crystal  space group  system  theory  work function Φ [eV]
LaPrFeN2  Pnma  (001)-oriented surface  DFT-r2SCAN  1.9
Zr6TiBi2  P-62m  (11-20)-oriented surface, terminated by 2 Zr, with TiBi2 beneath  DFT-r2SCAN  3.5
Ru2Ni  Cmcm  (001) surface, 10.5 Å film  DFT-PBEsol  5.2
Sc5SiSe4  I4/m  (110)-oriented surface, Se-terminated, with Sc and Se beneath  DFT-r2SCAN  2.9
Ru2CoNi2Al3  R3m  (11-20) surface, 10.2 Å film  DFT-PBEsol  4.9
Li2IrIn8  P4/mmm  (102) surface  DFT-r2SCAN  3.8
YNiSn  Pnma  (001)-oriented surface, Y-terminated, with NiSn beneath  DFT-r2SCAN  3.2
indium monobismuthide  P4/nmm  (101)-oriented surface, 10.4 Å slab  vdW-DF3-opt1  4.1
Ca8PtIn2  C2/m  (001)-oriented surface, 20.2 Å slab  DFT-HSE06  2.9
ScZr3N  Pm-3m  (110)-oriented surface, terminated by half a plane of ScZrN, with 2 Zr beneath  DFT-r2SCAN  3.3
Ca2AuSi2  C2/m  (001) surface, ending in Au over Ca  DFT-r2SCAN  3.4
FeCo2Ge2  Pmma  (001)-oriented surface, Ge-terminated, with Co beneath  DFT-r2SCAN  4.8
Ni2Ru  Immm  (110)-oriented surface  DFT-r2SCAN  5.1
Rh6Sn4B  P6_3/mmc  (10-11)-oriented surface, Rh-terminated, with Sn beneath  DFT-r2SCAN  4.5
Hf2BSb  P6_3/mmc  (0001)-oriented surface  DFT-r2SCAN  4.9
Y4CN  Imma  (101)-oriented surface, terminated by half a plane of N, with 3 Y beneath  DFT-r2SCAN  3.8